According to HSE06, the (10-10) surface of Ba3Sr3As2P4 (space group #189) (terminated by Ba over 2 P, from the bulk band edges) has a surface IP of 2.85 eV.

According to HSE06, the (100) surface of Ta9NbO25 (space group #82) (terminated by a half-occupied layer of O over TaO, from the bulk band edges) has a surface IP of 8.47 eV.

At the HSE06 level, the (021) surface of LiBS2O8 (space group #7) (terminated by 2 O (out of 3 O) over a half-occupied layer of O and O, from the bulk band edges) shows a surface IP of 10.31 eV.

At the r2SCAN level, the (001) surface of YAl7N8 (space group #8) (terminated by Al2N over N, from the bulk band edges) shows a surface IP of 6.19 eV.

According to r2SCAN, the (10-1) surface of simmonsite (Na2LiAlF6) (terminated by F over F, from the bulk band edges) has a surface IP of 9.33 eV.

According to r2SCAN, the (100) surface of Th2O(PO4)2 (space group #64) (terminated by 2 O over Th2O5P2, from the bulk band edges) has a surface IP of 7.45 eV.

According to r2SCAN+rVV10, the (10-1) surface of C6H12Ga4O18P6 (space group P-1) (ending in half a plane of O over half a plane of H, half a plane of H, half a plane of O and CO, from the bulk band edges) has a surface IP of 8.96 eV.

According to HSE06, the (101) surface of AgBSe2 (space group #122) (terminated by Se over B, from the bulk band edges) has a surface IP of 5.95 eV.

According to r2SCAN+rVV10, the (210) surface of MgCd3Se4 (space group #215) (terminated by a half-occupied layer of Cd over a half-occupied layer of Se, Mg (out of MgCd) and 2 Se, from the bulk band edges) has a surface IP of 5.85 eV.

At the LAK level, a 2D slab of AgF (+1% in-plane biaxial strain) shows an IP of 5.48 eV.

At the MS-PBEl level, the (010) surface of Ba2SiO2S2 (space group #11) (6.1 Å thick layer) shows a surface IP of 4.77 eV.

At the HSE06 level, the (100) surface of NaUO2(BO3) (space group #57) (terminated by Na over O, from the bulk band edges) shows a surface IP of 7.09 eV.